niobium trisulfide [No. 14] by r²SCAN+rVV10 -> elastic stiffness constant C46 0.2 GPa